First-principles data

Hf3ZrO8 (space group I-42m) / MS0 / E_mix (ref. HfO2 and ZrO2, both P42/nmc) 0.832 meV per atom